Computed values

Formula	Symmetry	System	Functional	Remark	Result	measured
orthorhombic Rb2TlI3	Immm	-	PBEsol	doubtful	electron effective mass 0.43 m0	-
monoclinic Sr2In2Bi2Sb	C2/m	-	r2SCAN+rVV10	-	shear elastic modulus 14.6 GPa; Young's modulus E 38.3 GPa; Poisson's ratio ν 0.31; ρ 6.76 g/cc; incompressibility K 32.9 GPa; universal anisotropy index A^U 2.9	-
tetragonal Ti4Mn3Al	P4/mmm	-	r²SCAN	-	Vzz(Al) -0.51 ×10²¹ V/m²; η of the EFG at Al 0.00; absolute value of the nuclear quadrupole coupling constant of aluminum 1.80 MHz; highest zero-field quadrupole resonance frequency of the Al nuclei 0.539 MHz	-
hexagonal IrNi5	P-62m	biaxially strained by +1.5% in the (0001) plane	LDA	-	atomic volume 11.0 A^3/atom	-
γ-tin(II) fluoride	P41212	-	r²SCAN	-	total (electronic + ionic) dielectric constant 13.5	-
monoclinic ordered BiIn2.25Ga0.75S6	Pm	-	r2SCAN+rVV10	-	energy above the hull (EAH) 2 meV/atom; energy of cohesion 3.63 eV per atom; ρ 5.02 g/cc; formation energy per atom including spin-orbit coupling -0.678 eV per atom	-
scheelite-type CaMoO4	I41/a	-	PBEsol	-	elastic stiffness constant C44 32.87 GPa; Poisson's ratio (Voigt–Reuss–Hill average) 0.307; longitudinal acoustic velocity (polycrystalline average) 5.496 km/s; S-wave velocity of the polycrystalline material 2.902 km/s; elastic Debye temperature θD 413.1 K	C44 = 36.9 GPa (single crystal, 293 K), Poisson's ratio = 0.29, longitudinal speed of sound = 5.634 km/s (293 K, Hill average from single-crystal elastic constants), transverse speed of sound = 3.066 km/s (tetragonal, single crystal, 298 K, Hill average of single-crystal constants, adiabatic, ultrasonic pulse), Debye temperature = 432.8 K (298 K, from elastic constants, Hill average from single-crystal elastic constants, ultrasonic pulse)
Na3Al13Te20	R3	(11-20) surface	r2SCAN+rVV10	may be polar	surface energy 0.43 J m-2	-
tetragonal MoIr2Al	P4/mmm	(110) surface, film thickness 6.0 Å	r²SCAN	-	surface energy 2.98 J m-2	-
tetragonal Ba2PdAg3In4	P-4m2	-	r²SCAN	-	ε2^inter(3 eV) 4.6; ε2^inter(5 eV) 4.3	-
monoclinic RbBe2P3O10	C2/c	Ga replacing Be	HSE06	-	(+1/-1) level relative to the valence band maximum 5.19 eV; (+1/-1) level's depth below the conduction band minimum 2.41 eV	-
tetragonal CaTiPt2Al	I-4m2	-	r²SCAN	-	DOS at EF 0.81 per eV per atom	-
Ni8Si2P	C2/m	-	r²SCAN	-	Re εr at 633 nm wavelength -0.53; optical dielectric constant (imaginary part, 633 nm) 19	-
tetragonal Zr2Ni2Ga	P4/mbm	-	r²SCAN	-	ε2^inter(3 eV) 19; ε2^inter(5 eV) 10	-
hexagonal ScPdSi	P-6m2	-	vdW-DF3-opt1	-	density of states within about 0.4 eV of the Fermi energy 0.430 states/eV per atom	-
cubic La12Ni6Ga	Im-3	-	r²SCAN	-	electron population outside the atomic regions per formula unit 0.47	-
tetragonal LaCoN	P42/mmc	-	HSE06	-	calculated energy band gap 0.00 eV	-
tetragonal Sr6Al7O16F	I-42d	Li replacing Sr, on the 8d position, fractional coordinates 0.64, 0.25, 0.12	r2SCAN with HSE06 band edges	further charges may be stable	E_ZPL (electron capture, initial charge 0) 3.14 eV; relaxation energy E_rel (electron capture, initial charge 0) 1.31 eV; emission peak energy for radiative electron capture in charge state 0 1.82 eV; 300 K emission peak width (FWHM) for capture of a CBM electron by the 0 charge state 0.73 eV	-
tetragonal Ba3Sn2	P43212	N replacing Sn	r2SCAN with HSE06 band edges	-	(+1/-1) level relative to the valence band maximum 0.49 eV; (+1/-1) level's depth below the conduction band minimum 0.26 eV	-
a-Al3NO3	-	Eu replacing Al	HSE06	this method missed its lab check in oxides; a learned potential made the glass; only 3 of 6 sites gave a value	standard deviation over sites of the vertical charge transition level above the VBM, charge +1 to 0 0.75 eV	-
MnCoB2	Pmc21	-	r²SCAN	-	atomic volume 8.0 A^3/atom	-
trigonal LiCrSnF6	P312	-	r2SCAN+U shifted to the HSE06 gap	-	photon energy at which the direct absorption coefficient reaches 1 μm⁻¹ 4.68 eV; calculated optical absorption onset relative to Eg 0.42 eV; photon energy at which the direct absorption coefficient reaches 10 μm⁻¹ 4.71 eV; direct absorption coefficient at 589 nm 0.00 per μm; limiting efficiency of a 0.5-micrometre-thick solar cell based on the direct absorption spectrum 0.0 %	-
trigonal Cd2Zn4SeTe5	P3m1	-	PBEsol	-	bulk modulus B0 48 GPa	-
monoclinic Co2Ni5	C2/c	-	r²SCAN	-	site-projected magnetic moment of Co 2.03 μB	-
monoclinic Au5Si	Cm	-	r²SCAN	-	DOS at the Fermi level (SOC included) 0.26 per eV per atom	-
monoclinic Mn2NbS6	C2/m	-	r2SCAN+rVV10	-	shear elastic modulus 19.8 GPa; Young's modulus E 51.0 GPa; Poisson's ratio ν 0.29; ρ 3.86 g/cc; incompressibility K 32.2 GPa; universal anisotropy index A^U 18	-
Cs10BiAsS8Cl4	Imm2	-	DD-r2SCANH with spin-orbit coupling	-	calculated energy band gap 3.96 eV	-
hexagonal Zr3CN2	P63/mmc	-	PBEsol	-	formation energy from the elements -1.53 eV per atom	-
Ag2PbAuCl6	P-1	-	HSE06	-	maximum magnitude of the atomic-sphere moment μ(Au) 0.46 μB; maximum magnitude of the atomic-sphere moment μ(Cl) 0.10 μB	-
Fm-3m YN(100) on R-3m MgCN2(01-12)	-	-	r2SCAN+rVV10 with HSE06 band edges	-	Ev(YN) - Ev(MgCN2) 2.14 eV; Ec(YN) - Ec(MgCN2) -1.82 eV	-
cubic Zr4Fe7Si6	Im-3m	-	r²SCAN	-	stiffness coefficient c11 259 GPa; stiffness coefficient c12 82.8 GPa; stiffness coefficient c44 103 GPa	-
trigonal Sr2PdZn6	P-3m1	-	r²SCAN	-	intraband plasma frequency 4.64 eV; root mean square (RMS) electron velocity on the Fermi surface 6.16 ×10⁵ m/s; resistivity–mean free path product (ρλ) 15.2 ×10⁻¹⁶ Ω m²; ħω_p,min 4.23 eV; max. plasma freq. 4.83 eV; ρ0λ along the best axis 14.3 ×10⁻¹⁶ Ω m²	-